First-principles data

formula & symmetry & system & functional & result \\
\hline
Ga1 Li1 Ni1 Ru1 & F$\bar{4}$3m & - & r²SCAN & density of electronic states g(E) within roughly 0.2 eV on either side of the Fermi level 0.729 states/eV per atom; mean carrier speed at the Fermi energy 4.303 10⁵ m/s; isotropic shear modulus μ (Hill approximation) 68.10 GPa; E$_{VRH}$ 178.9 GPa; elastic stiffness coefficient c$_{11}$ 218.9 GPa; elastic stiffness coefficient c$_{12}$ 130.8 GPa \\
B1 O3 S3 Sm3 & P$\bar{1}$ & - & r²SCAN & shear modulus of elasticity 47.8 GPa; Young's modulus E 123 GPa; Poisson's ratio σ 0.29; mass density 5.79 g/cm³; bulk modulus under hydrostatic loading 97.8 GPa; universal elastic anisotropy index 0.16 \\
Ge1 Zr2 & I4/mcm & - & HSE & density of electronic states g(E) within roughly 0.2 eV on either side of the Fermi level 0.403 states/eV per atom; isotropic shear modulus μ (Hill approximation) 97.44 GPa; E$_{VRH}$ 233.9 GPa; elastic stiffness coefficient c$_{11}$ 249.2 GPa; elastic stiffness coefficient c$_{12}$ 70.66 GPa; elastic stiffness coefficient c$_{13}$ 68.65 GPa \\
ordered ZrPtSn$_{0.5}$Ge$_{0.5}$ & Pm & - & r²SCAN & average atomic basin volume of zirconium from Bader analysis 14.4 Å^3; average atomic basin volume of platinum from Bader analysis 26.0 Å^3; average atomic basin volume of tin from Bader analysis 22.7 Å^3; average atomic basin volume of germanium from Bader analysis 20.2 Å^3 \\
Ag1 Pt3 & P$\bar{6}$m2 & neutral C at an interstitial site, 36-atom cell & r²SCAN & density of electronic states g(E) within roughly 0.4 eV on either side of the Fermi level 0.910 states/eV per atom \\
As1 Cu1 Si1 Zr1 & P4/nmm & - & HSE06 + spin-orbit coupling & equilibrium electron-hole pair density of the undoped crystal at 300 K 6.8e+20 cm^-3; equilibrium electron-hole pair density of the undoped crystal at 600 K 7.2e+20 cm^-3; equilibrium electron-hole pair density of the undoped crystal at 900 K 7.8e+20 cm^-3 \\
Cs4 Ge1 Te6 & P2$_1$/c & - & r²SCAN+rVV10 shifted to the HSE06 gap & computed onset–gap separation (E$_{onset}$ − E$_{gap}$) 0.07 eV; photon energy hν at the 10 per micron onset of direct absorption 2.08 eV; direct absorption coefficient at 589 nm 11 per μm; maximum theoretical PV efficiency for a 0.5-micrometer-thick absorber (direct absorption only) 26.9 % \\
Eu1 Tl2 & P6$_3$/mmc & - & r²SCAN & total DOS at the Fermi energy calculated with SOC 0.26 per eV per atom \\